[r2SCAN with spin–orbit coupling] CaAs3 (P-1) (remark: The undoped crystal's own electrons and holes change the coefficient by 10 μV/K or more up to 10¹⁹ per cm³ at 300 K, up to 10²⁰ at 600 K and up to 10²⁰ at 900 K, and the second set's often at heavier doping and lower temperature too. Those values, of which some even have their sign reversed, hang on the overlap, and on giving electrons and holes the same relaxation time. r2SCAN can close a real gap): Seebeck coefficient S of the undoped material at room temperature along the principal axis of lowest conductivity = -17 uV/K, Seebeck coefficient S of the undoped material at 600 K along the principal axis of lowest conductivity = -9 uV/K, Seebeck coefficient S of the undoped material at 900 K along the principal axis of lowest conductivity = -34 uV/K
[hybrid DFT (HSE06)] ordered Hf0.5Zr0.5O2 (Pc), lanthanum–tungsten defect pair (La_Zr–W_Hf), ordered alloy structure (remark: La_Zr–W_Hf(-7) may not be converged; some electrons of La_Zr–W_Hf(-7) may be the host's own; the host may rearrange around La_Zr–W_Hf(-7); shallow levels aren't counted): lowest stable charge state = -7 e